Computed values

* Cu3VTe2Se2 in Cmm2, evaluated at temperature T = 300 K: DFT (r2SCAN) median free path (heat carriers) 97 nm, median speed (heat carriers) 1.7 km/s, median lifetime (heat carriers) 47 ps
* Sr2InTeS5 in Cmc21: r2SCAN+rVV10 mean Bader charge (Sr) 1.56 e, mean Bader charge (In) 1.29 e, mean Bader charge (Te) 0.91 e, mean Bader charge (S) -1.06 e